Simulation summary

Within r²SCAN, MnIr5 [Amm2] is found to have an average volume per atom of 14 Å^3/atom. Ga2PbBr6 [R3] was studied in vdW-DF2, where its average volume per atom equals 37 Å^3/atom. Within r²SCAN, Ba5Sr5Ca2 [C2/m] is found to have an average volume per atom of 58 Å^3/atom. CsRb(SH)(SeH) [P2_1] was studied in r²SCAN+rVV10, where its average volume per atom equals 29 Å^3/atom.